DFT results

ZnRuTaO6 (space group P42nm, No. 102) by r²SCAN => shear modulus G 85.0 GPa, Young's modulus E 224 GPa, Poisson ratio 0.32, density 7.38 g/cm3, bulk modulus 204 GPa, universal anisotropic index 1.6